compound; space group; case; theory; remark; result
I4/mmm ZrAl3(001) on Pm-3m ScPt3(100); -; -; r²SCAN+rVV10; -; "work of separation 5.88 J/m²; shortest distance across 2.52 Å; contact potential -1.01 eV"
BaLa₂CoS₅; I4/mcm; -; DFT (r2SCAN); -; "nearest neighbours (Co–S) 2.26 Å; nearest neighbours (La–S) 2.84 Å; nearest neighbours (Ba–S) 3.40 Å"
Y₄PdPt₃; Pmm2; -; DFT (r2SCAN); -; "mean Bader basin volume (Y) 15.4 Å³; mean Bader basin volume (Pd) 27.2 Å³; mean Bader basin volume (Pt) 29.6 Å³"
CaLa₂SnO₆; R-3; -; DFT (r2SCAN); -; formation energy -3.09 eV/atom
pyrochlore Lu₂Ru₂O₇; -; O self-interstitial; DFT (r2SCAN); -; "volume that one added O atom takes up 1.6 Å³; change of the cell's net moment with one O atom added 1.07 μB"
Rb3YAc2Se6; C2/m; -; r²SCAN+rVV10; -; volume 34.0 Å³/atom
Sc₅Co₄Ga; P4/mmm; -; PET-OMat-S (machine-learned potential); -; "shear modulus (Hill average) 49.06 GPa; Young's modulus (Hill average) 127.2 GPa; elastic constant C11 172.4 GPa; elastic constant C12 71.57 GPa; elastic constant C13 78.95 GPa; elastic constant C33 138.5 GPa"
Pd₂ZrGe; Cmcm; -; hybrid DFT (HSE06); -; calculated band gap 0.00 eV
Hg₉Li; Pmmm; -; optB88-vdW; -; calculated band gap 0.00 eV
AgPdO(PO₄); P-1; at T = 300 K; DFT (r2SCAN); -; "lattice thermal conductivity (a) 2.4 W/(m K); lattice thermal conductivity (b) 1.6 W/(m K); lattice thermal conductivity (c) 2.1 W/(m K)"
RbInH₄; I4₁/a; -; r²SCAN + SOC; -; "valence spin splitting 0.00 meV; valence spin splitting coefficient α 0.00 eV Å; conduction spin splitting 0.00 meV; conduction spin splitting coefficient α 0.00 eV Å"
YTa₂B₆; P6/mmm; -; DFT (r2SCAN); -; "elastic constant (C11) 568 GPa; elastic constant (C12) 80.6 GPa; elastic constant (C13) 161 GPa; elastic constant (C33) 406 GPa; elastic constant (C44) 230 GPa"
orthorhombic arsenic anhydride; -; at T = 600 K; DFT (r2SCAN); -; "median speed (heat carriers along the worst direction) 1.8 km/s; median lifetime (heat carriers along the worst direction) 1.8 ps"
MoRu3; P63/mmc; -; DFT (r2SCAN); -; energy of the cheapest swap of two unlike atoms 0.32 eV
Ti₄Au₂CN; P-3m1; -; DFT (r2SCAN); -; "field gradient Vzz (C) 0.10 ×10²¹ V/m²; field gradient's asymmetry (C) 0.00; field gradient Vzz (N) -0.37 ×10²¹ V/m²; field gradient's asymmetry (N) 0.00; quadrupole coupling size (N) 0.182 MHz; highest NQR line (N) 0.137 MHz"
ordered Mg₀.₅Zn₀.₅Te; I-42d; -; r²SCAN+rVV10; -; "vibrational free energy (50 K) 26 meV/atom; vibrational free energy (100 K) 20 meV/atom; vibrational free energy (200 K) -5 meV/atom; vibrational free energy (298 K) -41 meV/atom; vibrational free energy (600 K) -193 meV/atom; vibrational free energy (1000 K) -455 meV/atom"
Ni₂ZrSb; P6₃/mmc; -; DFT (r2SCAN); -; "states at the Fermi level per eV per atom of its element (Ni 3d) 0.78; states at the Fermi level per eV per atom of its element (Zr 4d) 0.76; states at the Fermi level per eV per atom of its element (Sb 5s) 0.019; states at the Fermi level per eV per atom of its element (Sb 5p) 0.36"
BaCu₂O₂; I4₁/amd; -; GW (G0W0 from r²SCAN); -; calculated smallest direct gap 2.023 eV
Ca₂MnAl₂Si₄BO₁₆; P-1; -; r²SCAN+U; -; "electrons per atom (filled shells, Mn 3d) 5.2; band centre from the valence band top (filled shells, Mn 3d) -2.00 eV; electrons per atom (filled shells, Al 3p) 0.7; band centre from the valence band top (filled shells, Al 3p) -5.16 eV; electrons per atom (filled shells, Si 3p) 0.9; band centre from the valence band top (filled shells, Si 3p) -5.48 eV"
ordered TiPtCuIn₀.₅Al₀.₅; P-4m2; Nb on the Ti site (14-fold site), substitution level 1/8; r²SCAN+SOC; -; density of states within about 0.4 eV of the Fermi level 0.356 states/eV per atom
V₃Ru₂Fe₂; C2/m; ferromagnetic alignment; DFT (PBEsol); -; largest spin moment on one atom 1.601 μB
ordered CdTe₀.₇₅Se₀.₂₅; R3m; -; r²SCAN and r²SCAN+rVV10; signs depend on the cell's orientation; "electrons' part of the Pockels coefficient (r33) 6.07 pm/V; electrons' part of the Pockels coefficient (r22) 3.44 pm/V; electrons' part of the Pockels coefficient (r13) -1.98 pm/V; electrons' part of the Pockels coefficient (r51) -1.96 pm/V"
CoSb2O6; P-31m; -; r²SCAN+U shifted to the HSE06 gap; -; "refractive index at 589 nm (across c) 2.04; refractive index at 589 nm (along c) 1.96"
NaLaEuF₆; P3; -; r²SCAN shifted to the HSE06 gap; -; "refractive index at 589 nm (across c) 1.61; refractive index at 589 nm (along c) 1.59"
Sr₂Bi₂O₇; Imma; W on the Bi site, 4d site at (0.25, 0.25, 0.75); hybrid DFT (HSE06); further charges may be stable; "transition level above valence band (+1/0) 1.66 eV; transition level below conduction band (+1/0) 0.01 eV"
Sn₂TiS₃Se₃; P3m1; P = 2 GPa; evGW0@r²SCAN; -; calculated smallest direct gap 1.518 eV
zircon-type hafnium(IV) silicate; I4₁/amd; migration of the C interstitial, q = -2; hybrid DFT (HSE06); -; migration barrier (along [1 0 0]) 1.37 eV
La2Ni4Ga3Al; P-4m2; -; DFT (r2SCAN); -; resistivity times mean free path along worst axis 25.5 ×10⁻¹⁶ Ω m²
AgIrVO₆; P-31c; -; DFT (r2SCAN); -; volume 11.6 Å³/atom
Sc₄SiS₂; Cmcm; -; DFT (r2SCAN); -; "colour CIELAB (L*) 69; colour CIELAB (a*) -2; colour CIELAB (b*) -1; colour CIELAB (C*) 2"
cubic PbTe(100)/cubic CaS(100) interface; -; -; r²SCAN+rVV10; -; "work of separation 0.40 J/m²; shortest distance across 3.03 Å; interface dipole 0.49 eV"
MnTcO₄Br; C2/m; -; r²SCAN+U; -; "electron density of states mass 6.8 m_e; effective density of conduction states at 300 K 4.4e+20 per cm³; distance to the next conduction band of its spin 0.01 eV; hole mass 9.2 m_e; hole density of states mass 8.6 m_e; effective density of valence states at 300 K 6.3e+20 per cm³"